crystal	space group	case	method	result
CsHgLiTe<sub>2</sub>	I-4m2	Cs vacancy	r2SCAN+rVV10 with HSE06 band edges	acceptor level (0/−1) above E<sub>v</sub> 0.04 eV; acceptor level (0/−1) below E<sub>c</sub> 1.46 eV
Li<sub>4</sub>P<sub>2</sub>Sr	R-3m	native Li interstitial	DD-RSH-CAM	donor level (+1/0) above E<sub>v</sub> 1.91 eV; donor level (+1/0) below E<sub>c</sub> 0.03 eV